{"compound": "orthorhombic Na2Pt4Sb3", "space_group": "Cmce", "method": "DFT-r2SCAN", "net moment [μB/formula unit]": 0.00}